Calculated properties

1. ErMn₂Ge₂ (space group No. 139): DFT (r2SCAN) largest spin moment within a sphere without 4f moments 3.48 μB
2. AgIn₄AlSe₈ (space group No. 111): r2SCAN+rVV10 shifted to the HSE06 gap refractive index at long wavelengths 2.60, electronic permittivity 6.76, refractive index at 589 nm 2.84, birefringence at long wavelengths 0.051, birefringence at 589 nm 0.176, onset of direct absorption at 1 per μm 1.52 eV